formula & symmetry & case & theory & remark & result \\
\hline
wurtzite AlN & - & Al vacancy & r2SCAN with HSE06 band edges & - & emission width at 300 K (electron capture at charge -2) 0.57 eV \\
tetragonal In5Ti2 & P4/mbm, #127 & - & DFT (r2SCAN) & - & Curie Weiss temperature 83 K \\
SnS2(0001) (P-3m1)/HfSiO4(101) (I41/amd) interface & - & - & r2SCAN+rVV10 & - & work of separation 0.512 J/m²; shortest distance across 2.76 Å; interface dipole -0.358 eV \\
Ta3Mo & Pmma & - & DFT (r2SCAN) & - & states at the Fermi level per eV per atom of its element (Ta 5d) 0.77; states at the Fermi level per eV per atom of its element (Mo 4d) 0.59 \\
Ni3TiTe4 & P-43m & - & DFT (r2SCAN) & - & field gradient's asymmetry (Te) 0.00 \\
monoclinic Al14Mg3O24 & Cm, #8 & Ni incorporated on the Mg sublattice, site 2a: 0.17 0 0.42 & r2SCAN with HSE06 band edges & further charges may be stable & zero phonon line (electron capture at charge +1) 4.56 eV; relaxation energy (electron capture at charge +1) 1.06 eV; mean phonon energy (electron capture at charge +1) 89 meV; lower bound on the Huang Rhys factor (electron capture at charge +1) 11.9; classical barrier to nonradiative capture (electron capture at charge +1) 2.91 eV; emission peak if radiative (electron capture at charge +1) 3.51 eV \\
orthorhombic Mn3Mg2O8 & Pmn21, #31 & - & r2SCAN+U & - & electron density of states mass 3.0 m_e; effective density of conduction states at 300 K 1.3e+20 per cm³; distance to the next conduction band of its spin 0.00 eV; distance to the conduction bottom of the other spin 0.51 eV; hole mass 13 m_e; hole density of states mass 11 m_e \\
tetragonal BiSc4Sb2 & I-42d, #122 & neutral Sc vacancy, 28-atom supercell & r2SCAN+SOC & - & density of states within about 0.4 eV of the Fermi level 0.882 states/eV per atom \\
Sc2Pt3Al9 & C2/c & - & DFT (r2SCAN) & - & sizes of spin moments (with spin-orbit coupling, Sc) 0.29 μB; net spin moment (with spin-orbit coupling) 1.03 μB per formula unit \\
tetragonal Al & I4/mmm, #139 & - & DFT (r2SCAN) & - & field gradient Vzz (Al) -0.72 ×10²¹ V/m²; field gradient's asymmetry (Al) 0.00; quadrupole coupling size (Al) 2.54 MHz; highest NQR line (Al) 0.761 MHz \\
orthorhombic MnCrB2 & Amm2, #38 & - & r2SCAN+DMFT at 600 K with a fixed double counting & - & magnetic ions' share of the states at the poorer edge of the gap by DMFT, taken as 0 if there is no gap or a wide band sets it 0.00 % \\
Zr2FeNiSb2 & I-42d & - & DFT (r2SCAN) & - & field gradient Vzz (Ni) -0.43 ×10²¹ V/m²; field gradient's asymmetry (Ni) 0.00; quadrupole coupling size (Ni) 1.67 MHz; highest NQR line (Ni) 0.834 MHz; field gradient Vzz (Sb) -4.88 ×10²¹ V/m²; field gradient's asymmetry (Sb) 0.84 \\